Calculated properties

1. PbI2, sheet, two layers, parallel, I over I: revPBE+D3 adhesion energy between the two layers 0.112 J/m^2
2. Sb2Se2Te, 2D sheet, parallel-stacked bilayer, Se on top of Te: LDA adhesion energy between the two layers 0.317 J/m^2
3. ZrNBr, 2D sheet, parallel-stacked bilayer, Br on top of Zr: PET-OMat-S+D3(BJ) (machine-learned potential) adhesion energy between the two layers 0.308 J/m^2
4. MoSSe, 2D sheet, double layer, interlayer rotation 180°, Se at the S top site: PET-OMAD-S+D3(BJ) (machine-learned potential) adhesion energy between the two layers 0.604 J/m^2